ZnBa₈Ge₂ (space group C2/m, no. 12) was studied in r2SCAN meta-GGA, where its shear elastic modulus equals 9.7 GPa, its elastic modulus (E) equals 24.0 GPa, its negative ratio of transverse to axial strain equals 0.24, its crystallographic density Dx equals 4.58 g/cc, its B equals 15.1 GPa and its universal elastic anisotropy (AU) equals 0.34.

Al₇Ti₅ (space group C2/m, no. 12) was studied in r2SCAN meta-GGA, where its shear elastic modulus equals 81 GPa and its elastic modulus (E) equals 198 GPa.

Y₃Ba₄F₁₇ (space group P1, no. 1) was studied in r2SCAN meta-GGA, where its shear elastic modulus equals 35 GPa and its elastic modulus (E) equals 93 GPa.

Within r2SCAN meta-GGA, GaNiSc₂Ge₅ (space group Amm2, no. 38) is found to have a shear elastic modulus of 57 GPa and an elastic modulus (E) of 142 GPa.

Within r2SCAN+rVV10, HfGeCl6 (space group P-31c) is found to have a shear elastic modulus of 7.7 GPa, an elastic modulus (E) of 19.9 GPa, a negative ratio of transverse to axial strain of 0.29, a crystallographic density Dx of 3.60 g/cc, a B of 14.9 GPa and a universal elastic anisotropy (AU) of 0.94.

Cu₂TiSi₂ (space group I4/mmm, no. 139) was studied in r2SCAN meta-GGA, where its shear elastic modulus equals 57.9 GPa, its elastic modulus (E) equals 154 GPa, its negative ratio of transverse to axial strain equals 0.33, its crystallographic density Dx equals 5.71 g/cc, its B equals 150 GPa and its universal elastic anisotropy (AU) equals 0.34.

Mn₃ZnO₄ (space group P-43m, no. 215) was studied in r2SCAN+U, where its shear elastic modulus equals 29 GPa and its elastic modulus (E) equals 80 GPa.

K₄S₂CO₃ (space group P-6m2, no. 187) was studied in r2SCAN meta-GGA, where its shear elastic modulus equals 11 GPa and its elastic modulus (E) equals 28 GPa.

Within r2SCAN meta-GGA, Mo₄W₂Ta₃ (space group P-3m1, no. 164) is found to have a shear elastic modulus of 112 GPa, an elastic modulus (E) of 295 GPa, a negative ratio of transverse to axial strain of 0.31, a crystallographic density Dx of 14.6 g/cc, a B of 263 GPa and a universal elastic anisotropy (AU) of 0.26.

Within r2SCAN+rVV10, C3H19NNa2O12P2 (space group P-1) is found to have a shear elastic modulus of 16.4 GPa, an elastic modulus (E) of 42.7 GPa, a negative ratio of transverse to axial strain of 0.30, a crystallographic density Dx of 1.92 g/cc, a B of 36.2 GPa and a universal elastic anisotropy (AU) of 0.51.

Ga₃RbS₅ (space group P2₁/c, no. 14) was studied in r2SCAN+rVV10, where its shear elastic modulus equals 11.7 GPa, its elastic modulus (E) equals 29.9 GPa, its negative ratio of transverse to axial strain equals 0.28, its crystallographic density Dx equals 3.40 g/cc, its B equals 20.6 GPa and its universal elastic anisotropy (AU) equals 3.7.

Cu₂Y₂Se (space group R-3m, no. 166) was studied in r2SCAN+D4, where its shear elastic modulus equals 25 GPa and its elastic modulus (E) equals 69 GPa.

Cu4Te5S (space group Pmmn) was studied in r2SCAN meta-GGA, where its shear elastic modulus equals 14 GPa and its elastic modulus (E) equals 40 GPa.

Within r2SCAN+rVV10, Bi₄Ag₃CaBa₂ (space group P-4m2, no. 115) is found to have a shear elastic modulus of 20.6 GPa, an elastic modulus (E) of 53.8 GPa, a negative ratio of transverse to axial strain of 0.31, a crystallographic density Dx of 7.99 g/cc, a B of 46.3 GPa and a universal elastic anisotropy (AU) of 0.04.

SrPt2GeSi (space group P4/nmm) was studied in r2SCAN meta-GGA, where its shear elastic modulus equals 38.2 GPa, its elastic modulus (E) equals 104 GPa, its negative ratio of transverse to axial strain equals 0.36, its crystallographic density Dx equals 10.1 g/cc, its B equals 122 GPa and its universal elastic anisotropy (AU) equals 0.97.

Within r2SCAN+rVV10, C₂H₁₂Cl₄N₄O₂OsS₂ (space group P-4, no. 81) is found to have a shear elastic modulus of 8.5 GPa, an elastic modulus (E) of 22.1 GPa, a negative ratio of transverse to axial strain of 0.31, a crystallographic density Dx of 2.69 g/cc, a B of 18.2 GPa and a universal elastic anisotropy (AU) of 1.4.